First-principles data

Task: estimate the HSE06+SOC result for Ba2GeTe2S2 (P21/m).
Answer: relaxation-time-normalized electrical conductivity of the undoped crystal at 900 K 0.00048 ×10¹⁸ per Ω m s

Task: estimate the HSE06+SOC result for half-Heusler YPdSb.
Answer: relaxation-time-normalized electrical conductivity of the undoped crystal at 300 K 0.0061 ×10¹⁸ per Ω m s, relaxation-time-normalized electrical conductivity of the undoped crystal at 600 K 0.39 ×10¹⁸ per Ω m s and relaxation-time-normalized electrical conductivity of the undoped crystal at 900 K 1.9 ×10¹⁸ per Ω m s